Calculated properties

AlCdSSb (R3m) / r2SCAN+rVV10 with HSE06 band edges / p-type pinning level above the valence band edge 0.17 eV / n-type Fermi-level limit below the conduction band edge 0.06 eV